VMnRh₆ [P4/mmm, tetragonal] | r2SCAN meta-GGA | energy above the convex hull 0.0 meV atom⁻¹ | E_coh 5.40 eV atom⁻¹ | electronic density of states at the Fermi level N(EF) 0.89 per eV per atom | γ_bare 16.72 mJ/(mol K²) | mass density 11.05 g cm⁻³